{"compound": "CrAgTeO6", "space_group": "Cc", "method": "DFT-r2SCAN", "bulk modulus divided by modulus of rigidity": 2.46, "speed of sound (longitudinal) [km/s]": 5.23, "speed of sound (transverse waves) [km/s]": 2.68, "average acoustic velocity [km/s]": 3.00, "Debye temperature [K]": 391, "glass limit of κ_lat [W/(m K)]": 1.1}
{"compound": "Pd12La", "space_group": "I4/mmm", "method": "DFT-r2SCAN", "remark": "metallic, and in good metals electrons carry most of the heat", "bulk modulus divided by modulus of rigidity": 3.76, "speed of sound (longitudinal) [km/s]": 4.42, "speed of sound (transverse waves) [km/s]": 1.96, "average acoustic velocity [km/s]": 2.21, "Debye temperature [K]": 258, "glass limit of κ_lat [W/(m K)]": 0.71}
{"compound": "WTa3Ba2O12", "space_group": "R-3m", "method": "r2SCAN+U", "bulk modulus divided by modulus of rigidity": 1.30, "speed of sound (longitudinal) [km/s]": 5.41, "speed of sound (transverse waves) [km/s]": 3.33, "average acoustic velocity [km/s]": 3.68, "Debye temperature [K]": 438, "glass limit of κ_lat [W/(m K)]": 1.1}
{"compound": "KCd2Zn2P3", "space_group": "R-3m", "method": "DFT-r2SCAN", "bulk modulus divided by modulus of rigidity": 1.72, "speed of sound (longitudinal) [km/s]": 4.50, "speed of sound (transverse waves) [km/s]": 2.57, "average acoustic velocity [km/s]": 2.86, "Debye temperature [K]": 302, "glass limit of κ_lat [W/(m K)]": 0.67}
{"compound": "KMo3O6(PO4)2", "space_group": "P21/m", "method": "r2SCAN+U", "bulk modulus divided by modulus of rigidity": 1.79, "speed of sound (longitudinal) [km/s]": 4.57, "speed of sound (transverse waves) [km/s]": 2.58, "average acoustic velocity [km/s]": 2.87, "Debye temperature [K]": 356, "glass limit of κ_lat [W/(m K)]": 0.94}
{"compound": "C6H4BrNO2Pb", "space_group": "C2/c", "method": "r2SCAN+rVV10", "bulk modulus divided by modulus of rigidity": 2.11, "speed of sound (longitudinal) [km/s]": 2.67, "speed of sound (transverse waves) [km/s]": 1.44, "average acoustic velocity [km/s]": 1.61, "Debye temperature [K]": 205, "glass limit of κ_lat [W/(m K)]": 0.57}
{"compound": "Heusler Pd2MnAl", "space_group": "Fm-3m", "method": "DFT-r2SCAN", "remark": "metallic, and in good metals electrons carry most of the heat", "bulk modulus divided by modulus of rigidity": 3.76, "speed of sound (longitudinal) [km/s]": 4.99, "speed of sound (transverse waves) [km/s]": 2.21, "average acoustic velocity [km/s]": 2.49, "Debye temperature [K]": 304, "glass limit of κ_lat [W/(m K)]": 0.88}
{"compound": "CuMoZr2", "space_group": "P4/mmm", "method": "DFT-r2SCAN", "remark": "metallic, and in good metals electrons carry most of the heat", "bulk modulus divided by modulus of rigidity": 3.34, "speed of sound (longitudinal) [km/s]": 4.84, "speed of sound (transverse waves) [km/s]": 2.24, "average acoustic velocity [km/s]": 2.52, "Debye temperature [K]": 286, "glass limit of κ_lat [W/(m K)]": 0.75}